| crystal | space group | case | functional | remark | result |
|---|---|---|---|---|---|
| Fe14RuIr | Cmmm | 193Ir Mössbauer spectrum | r²SCAN | - | isomer shift against Ir metal (Ir) 0.93 mm/s |
| Eu$_{3}$O$_{5}$H$_{4}$ | P$\bar{3}$m1 | - | r2SCAN+rVV10 | - | electrons per atom (filled shells, H 1s) 0.3; band centre from the Fermi level (filled shells, H 1s) -9.40 eV |
| CdBaAs$_{2}$O$_{7}$ | P$\bar{1}$ | - | r²SCAN | - | mean Bader charge (Ba) 1.69 e; mean Bader charge (Cd) 1.41 e; mean Bader charge (As) 2.80 e; mean Bader charge (O) -1.24 e |
| MoNbZrS$_{5}$ | P3m1 | - | r2SCAN+rVV10 | - | calculated band gap 0.00 eV |
| LiUO$_{2}$(PO$_{4}$)·4H$_{2}$O | P4/n | - | r2SCAN+rVV10 | - | rms displacement at 298 K (P, c) 0.118 Å; rms displacement at 298 K (P, perpendicular to c) 0.090 Å; rms displacement at 298 K (O, c) 0.137 Å; rms displacement at 298 K (O, perpendicular to c) 0.139 Å |
| ordered In$_{1.5}$Al$_{0.5}$F$_{3}$ | Fmmm | - | r2SCAN with spin–orbit coupling | The undoped crystal's own electrons and holes change the coefficient by 10 μV/K or more up to 10¹⁸ per cm³ at 900 K, and the second set's often at heavier doping and lower temperature too. Those values hang on the gap, and on giving electrons and holes the same relaxation time. r2SCAN usually makes a gap too narrow. HSE06 gives these bands a gap of 1.75 eV | undoped Seebeck coefficient (600 K) -299 μV/K; undoped Seebeck coefficient (900 K) -260 μV/K |
| Cr$_{2}$SrAs$_{2}$(101) slab | I4/mmm | As termination above Cr | r²SCAN | - | tensile surface stress averaged over directions 0.3 N/m |
| CoGeTeO$_{6}$ | P$\bar{3}$1c | - | r2SCAN+U | - | volume 10.8 Å³ per atom |